{"compound": "PdCo2PtSn2", "space_group": "P3m1", "system": "on the lattice of PdCo2PtGe2", "method": "HSE06", "computed band gap [eV]": 0.00}